r2SCAN+U and HSE06 run on CdCe₂O₂Se₂ (space group P4₂/nmc, #137) finished: ε(0) = 24.1